Simulation summary

We ran PBEsol on D023 zirconium trialuminide and found that its unit-cell volume (Z = 4) is 272.4 Å³ and its volume per atom is 17.02 Å³.

We ran PBEsol on Ca3Sn [P63/mmc] and found that its cell volume V is 240.9 Å³ and its number of atoms in the cell is 8.